DFT results

Compound	Space group	System	Theory	Thermopower at 600 K for a doping level of 1e+18 cm⁻³ [μV K⁻¹]	Thermopower at 600 K for a doping level of 1e+19 cm⁻³ [μV K⁻¹]	Thermopower at 600 K for a doping level of 1e+20 cm⁻³ [μV K⁻¹]	Thermopower at 600 K for a doping level of 1e+21 cm⁻³ [μV K⁻¹]
TiSnO<sub>4</sub>	I4<sub>1</sub>md	holes	HSE06+SOC	651	453	259	98
wurtsalt ZnZrN<sub>2</sub>	-	holes	HSE06+SOC	610	413	225	100